Simulation summary

| crystal | symmetry | system | theory | result |
|---|---|---|---|---|
| Al₅Sb₃Se₃ | Pmm2, orthorhombic | - | PET-MAD-S 1.6 (machine-learned potential) | lowest zone-center optical phonon frequency (negative if imaginary) 42.07 cm-1 |
| HgCaC₄N₄S₄ | I4̄, tetragonal | - | PBEsol | lowest zone-center optical phonon frequency (negative if imaginary) -42.39 cm-1; mean high-frequency relative permittivity 3.582; long-wavelength refractive index n∞ averaged over polarisation directions 1.893; birefringence (ne − no) -0.205 |
| LaPd₄Cu | Cmmm, orthorhombic | - | PET-OMat-S (machine-learned potential) | lowest zone-center optical phonon frequency (negative if imaginary) 43.18 cm-1 |
| Zr₂AgAl | P4/mmm, tetragonal | uniaxially strained by +1.5% along [110], zero transverse strain | r2SCAN | lowest zone-center optical phonon frequency (negative if imaginary) 106.3 cm-1 |
| HfPd6Zn | P4/mmm | - | r2SCAN | lowest zone-center optical phonon frequency (negative if imaginary) 98.13 cm-1 |
| wurtz-stannite Ag₂CdSiS₄ | - | sheared by +1.2% between the [010] and [100] axes | r2SCAN | lowest zone-center optical phonon frequency (negative if imaginary) 31.55 cm-1 |
| BaCaAuSb | F-43m | - | WC | lowest zone-center optical phonon frequency (negative if imaginary) 45.40 cm-1 |
| PtAl₅ | C2/m, monoclinic | - | PBEsol | lowest zone-center optical phonon frequency (negative if imaginary) 91.20 cm-1; λe-ph 0.490; average distance an electron travels between collisions at 300 K 10.21 nm |